formula  space group  theory  result
CdZnIn4Sn2As8  P-42m  rev-vdW-DF2  cell volume (16 atoms) 450.2 Å³
MoCo2  Immm  PBEsol  volume of the conventional unit cell (Z = 2) 70.30 Å³